| formula | symmetry | case | theory | remark | result |
|---|---|---|---|---|---|
| Lu2BaO4 | No. 63 | - | DFT-r2SCAN | - | me* 0.55 m_e |
| zinc-blende InAs | F-43m | Mn substituting for In, 25% Mn | DFT (LDA) | - | total magnetic moment per cell 4 Bohr magnetons; largest local magnetic moment (spin contribution) 3.339 Bohr magnetons |
| Ga2AuTi2 | No. 127 | - | DFT-r2SCAN | - | bulk modulus B 135 GPa |
| amorphous Sc0.6Zr0.4O1.46N0.16 on GaN | - | - | r2SCAN with hybrid band edges | a learned potential made the glass | hole barrier height 0.15 eV |
| Cs2GeF6 | Fm-3m | holes | HSE06+SOC | The holes are so heavy that they may hop rather than move in bands, which the calculation assumes | peak thermoelectric power factor per relaxation time at 300 K 1.3 ×10¹⁰ W/(m K² s); peak thermoelectric power factor per relaxation time at 600 K 1.1 ×10¹⁰ W/(m K² s); peak thermoelectric power factor per relaxation time at 900 K 1.7 ×10¹⁰ W/(m K² s) |
| Fe3KCl12 | No. 161 | - | r2SCAN+U+rVV10 | - | iron 3d density of states at the Fermi energy per eV per iron atom 0.14; chlorine 3p density of states at the Fermi energy per eV per chlorine atom 0.43 |
| erbium arsenide | No. 225 | - | r2SCAN+SOC | The undoped crystal's own electrons and holes change the coefficient by 10 μV/K or more up to 10²⁰ per cm³ at 300 K, up to 10²¹ at 600 K and up to 10²¹ at 900 K, and the second set's often at heavier doping and lower temperature too. Those values, of which some even have their sign reversed, hang on the overlap, and on giving electrons and holes the same relaxation time. r2SCAN can close a real gap. In the DFT code and without spin-orbit coupling, HSE06 gives these bands no gap | intrinsic S at T = 300 K (DOS scattering model) -6 μV/K; intrinsic S at T = 600 K (DOS scattering model) -11 μV/K; intrinsic S at T = 900 K (DOS scattering model) -14 μV/K |
| Rb2Ag2SrCl6 | C2/m | - | r2SCAN+rVV10 | - | nearest-neighbour bond length d(Ag–Cl) 2.44 Å; nearest-neighbour bond length d(Sr–Cl) 2.85 Å; nearest-neighbour bond length d(Rb–Cl) 3.26 Å |
| Ba2Sr7 | P-31m | - | DFT-r2SCAN | - | 11 component of the elastic stiffness tensor in Voigt notation 24.2 GPa; 12 component of the elastic stiffness tensor in Voigt notation 6.5 GPa; 13 component of the elastic stiffness tensor in Voigt notation 2.6 GPa; 33 component of the elastic stiffness tensor in Voigt notation 24.1 GPa; 44 component of the elastic stiffness tensor in Voigt notation 5.4 GPa; 15 component of the elastic stiffness tensor in Voigt notation 4.7 GPa |
| (TiO2)0.684(HfO2)0.263(Y2O3)0.053 glass | - | - | r2SCAN+rVV10 | a learned potential made the glass; this method failed its lab check; its conductivities tend to be low | AF thermal conductivity at 600 K 1.18 W/m-K |
| Hf2Cr2C3 | No. 12 | - | DFT-PBEsol | - | theoretical E_gap 0.00 eV |
| Cu2Sr5O8(110) surface | No. 139 | terminated by half a plane of Sr, with 4 O beneath, from the bulk band edges | DFT-HSE06 | The ionisation energy lies outside the usual range, so it may be wrong | surface EA -0.13 eV |
| Si0.93Y0.07O1.357N0.405 glass | - | - | DFT-r2SCAN | a learned potential made the glass | formation energy -2.434 eV atom⁻¹ |
| SnAlAgTe4 | No. 82 | - | the study of doping limits (r2SCAN+rVV10, against HSE06's band edges) | - | CBM energy minus n-type Fermi-level pinning energy 0.47 eV; VBM-referenced Fermi energy at the hole-doping limit 0.28 eV |
| ZrLiCsF6 | No. 149 | - | DFT-PBEsol | - | minimum optical phonon frequency ω_min at the Γ point (imaginary modes negative) 46.67 cm^-1; one-third of the trace of the high-frequency dielectric tensor 2.072; mean long-wavelength refractive index 1.440; birefringence (ne − no) -0.002 |
| IrFeCaGe2 | No. 119 | -0.75% equibiaxial strain in (100) | DFT-r2SCAN | - | DOS within ~0.2 eV of EF 0.532 states/eV per atom; spin polarization near the Fermi level -11.12 %; largest local magnetic moment (spin contribution) 2.759 Bohr magnetons; strain energy Es 1.188 meV atom⁻¹; average in-plane stress (tensile positive) -1.432 GPa |
| AgNaF2 | No. 11 | +1% uniaxial deformation along [100] | DFT (LDA) | - | cell volume per atom 12.5 Å^3/atom |
| Nb3WMo2 | - | (010) film, about 8 Å thick ({100} on the underlying tetragonal axes), with Cu for the outermost Mo | DFT-HSE06 | - | theoretical E_gap 0.00 eV |
| cubic NaCl (100)/monoclinic Pb2O3 (10-1) stack, coincidence cell 2 | - | - | r2SCAN+rVV10 | - | work of separation per unit area 0.375 J/m²; shortest interfacial contact distance 2.28 Å; potential step due to the interface dipole -0.575 eV |
| C6H10CdCl4N2 | No. 14 | mobile electrons | r2SCAN+SOC | - | peak thermoelectric power factor per relaxation time at 300 K 4.8 ×10¹⁰ W/(m K² s); peak thermoelectric power factor per relaxation time at 600 K 7.8 ×10¹⁰ W/(m K² s); peak thermoelectric power factor per relaxation time at 900 K 8.6 ×10¹⁰ W/(m K² s) |
| Ge2H6O2S | Cmcm | -2.25% uniaxial strain along [010] | HSE06+D3 | - | theoretical E_gap 4.22 eV |
| Ir3Si5 | P21/c | Fe on Ir's site | a hydrogen-like model (on r2SCAN's band mass) | a hydrogen-like estimate | acceptor level above the VBM 0.01 eV |
| non-crystalline Hf26.4La4.9Al3.5O65.3 | - | - | r2SCAN+rVV10 | a learned potential made the glass | ρ 8.51 g/cm^3 |
| Tl3InP2Sb2 | C2 | - | DFT-HSE06 | - | theoretical E_gap 0.00 eV |